r2SCAN with HSE06's opening run on amorphous-SiO₂/mostly crystalline HfO₂ interface with an oxide layer of Sn at a dose of 10.9×10¹⁴ cations per cm² (remark: a learned potential made the glass; this method failed its lab check) finished: computed slab energy gap (Ec − Ev) = 3.302 eV
r2SCAN with HSE06's opening run on amorphous SiO2/largely crystalline HfO2 with an oxide layer of 75% Nb and 25% Te (remark: a learned potential made the glass) finished: computed slab energy gap (Ec − Ev) = 4.095 eV
r2SCAN with HSE06's opening run on amorphous-SiO₂/mostly crystalline HfO₂ interface with an oxide layer of Cs and Pb in a 75:25 ratio (remark: a learned potential made the glass) finished: computed slab energy gap (Ec − Ev) = 3.667 eV